Pb<sub>2</sub>CoFe<sub>4</sub> (R-3m, no. 166)
functional: GGA-PBEsol
unit cell volume (hexagonal axes, Z = 3): 306.1 Å³

Zn<sub>4</sub>Mg<sub>4</sub>S<sub>7</sub>Se (P3m1, no. 156)
functional: r²SCAN
unit cell volume (16 atoms): 344.1 Å³